P63/mmc C(0001) on P312 SrGeTeO6(11-22) by r²SCAN+rVV10 → d_min (film–substrate) 2.91 Å, interface dipole potential step ΔV -0.175 eV
BaErCuTe2Se [#63] by HSE (remark: 4f levels left out) → calculated direct band gap 1.71 eV, calculated E_gap with SO coupling 1.09 eV, calculated minimum direct band gap with spin-orbit coupling 1.58 eV
Mg14ZnCrO16 [Pmmm] by r²SCAN+U → formation energy from the elements -2.86 eV/atom
SrLa2Mn6Ge6 [#139] by r²SCAN → electronic DOS at the Fermi energy 0.44 per eV per atom
C22H4F10N4O2 [P-1] by r²SCAN+rVV10 → energy above the convex hull 350 meV atom⁻¹, crystal binding energy relative to isolated atoms 5.51 eV/atom, crystal density 2.06 g/cc
Ag4HgGe2S7 [#9] by r²SCAN → bulk modulus B0 51 GPa
BeGeCl4 [Cmcm] by r²SCAN+rVV10 shifted to the HSE06 gap → long-wavelength limit of the optical refractive index n∞ 1.92, ε∞ 3.67, n(589 nm) 1.97, birefringence in the long-wavelength limit 0.123, birefringence at 589 nm 0.150, Abbe number (νd) 24
Ca2Cu5Al5 [#47] by r²SCAN → position of the reflectivity dip 670 nm, reflectivity at the dip 53 %